DFT results

r2SCAN+U predicts that Fe₂GaMoO₆ [No. 146] has an energy above competing phases of 45 meV/atom.

r2SCAN+rVV10 gives Sr3Cd6Sb4P2 [C2/m] an energy above competing phases of 19 meV/atom.

r2SCAN+U predicts that CdNiF₅ [No. 15] has an energy above competing phases of 26 meV/atom.

r2SCAN+U gives Mn₂Cr₅O₁₂ [No. 2] an energy above competing phases of 25 meV/atom and a states at Fermi level of 0.13 per eV per atom.

r2SCAN gives WTcRuGa [No. 216] an energy above competing phases of -34 meV/atom and a states at Fermi level of 0.15 per eV per atom.

r2SCAN+rVV10 gives Cd(OH)Cl·4H2O [P1] an energy above competing phases of 33 meV/atom.

r2SCANh gives LuCd₂TaO₆ [No. 146] an energy above competing phases of 27 meV/atom.

r2SCAN predicts that Ta2H7SiAs3O18 [P1] has an energy above competing phases of 29 meV/atom.

r2SCAN predicts that La₂AgSBr₅ [No. 8] has an energy above competing phases of 38 meV/atom.

r2SCAN gives BaNb₂O₅ [No. 119] an energy above competing phases of 48 meV/atom and a states at Fermi level of 0.21 per eV per atom.

r2SCAN+U gives GaAl₂CrO₆ [No. 146] an energy above competing phases of 20 meV/atom.

r2SCAN predicts that LuAgPb [No. 216] has an energy above competing phases of 11 meV/atom and a states at Fermi level of 0.13 per eV per atom.

r2SCAN gives monazite-type anhydrous calcium sulfate [No. 14] an energy above competing phases of 28 meV/atom.

r2SCAN predicts that Na₂SiN₂ [No. 60] has an energy above competing phases of -23 meV/atom.

r2SCAN predicts that K3V5O14 [P31m] has an energy above competing phases of 31 meV/atom.

r2SCAN+rVV10 gives Mn₃ScO₅H [No. 164] an energy above competing phases of 29 meV/atom.

r2SCAN+U+rVV10 gives MnWI₅ [No. 67] an energy above competing phases of 55 meV/atom.

r2SCAN+U gives Ni₉O₁₀ [No. 12] an energy above competing phases of 38 meV/atom.

r2SCAN gives KTeO₃ [No. 46] an energy above competing phases of 24 meV/atom.

r2SCAN gives NaTlS2 [P63/mmc] an energy above competing phases of 33 meV/atom.

r2SCAN gives MgZr₂Tl [No. 123] an energy above competing phases of 10 meV/atom.

r2SCAN gives CaSnO₃ (calcium metastannate) [No. 74] an energy above competing phases of 30 meV/atom.

r2SCAN gives LiMgBO₃ (lithium magnesium borate) [No. 176] an energy above competing phases of 9 meV/atom.

r2SCAN gives Ba₂PbSnO₆ [No. 225] an energy above competing phases of 12 meV/atom.